DFT results

Task: estimate the r²SCAN result for NbNi4Al5 (P4/mmm).
Answer: energy above the ground-state hull 25 meV atom⁻¹, cohesive energy (E_coh) 4.92 eV per atom, DOS at EF 0.37 per eV per atom, band value of the electronic specific heat coefficient 8.6 mJ/(mol K²) and density ρ 6.05 g/cm^3

Task: estimate the r²SCAN result for α-triphosphorus pentanitride (P3N5) (C2/c).
Answer: S_vib(50 K) 4.0 J/(mol K), S_vib(100 K) 16.8 J/(mol K), S_vib(200 K) 52.8 J/(mol K), S_vib(298 K) 89.6 J/(mol K), S_vib(600 K) 183.2 J/(mol K) and S_vib(1000 K) 271.2 J/(mol K)

Q: What does r²SCAN give for YMg6Ag2 (P4/mmm)?
A: The energy above the ground-state hull is 55 meV atom⁻¹, the cohesive energy (E_coh) is 2.34 eV per atom, the DOS at EF is 0.44 per eV per atom, the band value of the electronic specific heat coefficient is 9.45 mJ/(mol K²) and the density ρ is 3.72 g/cm^3.

Q: What does r²SCAN give for PaPt2Zn (R-3m)?
A: The energy above the ground-state hull is 0.0 meV atom⁻¹, the cohesive energy (E_coh) is 5.73 eV per atom, the DOS at EF is 0.91 per eV per atom, the band value of the electronic specific heat coefficient is 8.56 mJ/(mol K²), the density ρ is 15.21 g/cm^3 and the formation energy per atom including spin-orbit coupling is -0.933 eV per atom.

Task: estimate the r²SCAN result for Na3Pu2SnS6 (C2/m).
Answer: energy above the ground-state hull 21 meV atom⁻¹, cohesive energy (E_coh) 4.13 eV per atom, DOS at EF 0.39 per eV per atom, band value of the electronic specific heat coefficient 11.0 mJ/(mol K²), density ρ 5.08 g/cm^3 and formation energy per atom including spin-orbit coupling -1.570 eV per atom

Task: estimate the r2SCAN+rVV10 result for Pr4SiBr6 (Pbam).
Answer: energy above the ground-state hull 32 meV atom⁻¹, DOS at EF 0.31 per eV per atom, band value of the electronic specific heat coefficient 8.1 mJ/(mol K²) and density ρ 4.31 g/cm^3

Q: What does r²SCAN give for Li2PdP2O7 (Imma)?
A: The isochoric heat capacity CV at T = 50 K is 26 J/(mol K), the isochoric heat capacity CV at T = 100 K is 70 J/(mol K), the isochoric heat capacity CV at T = 200 K is 145 J/(mol K), the isochoric heat capacity CV at T = 298 K is 193 J/(mol K), the isochoric heat capacity CV at T = 600 K is 259 J/(mol K) and the isochoric heat capacity CV at T = 1000 K is 283 J/(mol K).

Task: estimate the r²SCAN result for Ga4Sn (C2/m).
Answer: energy above the ground-state hull 107 meV atom⁻¹, cohesive energy (E_coh) 2.82 eV per atom, DOS at EF 0.31 per eV per atom, band value of the electronic specific heat coefficient 3.60 mJ/(mol K²), density ρ 6.21 g/cm^3 and formation energy per atom including spin-orbit coupling 0.109 eV per atom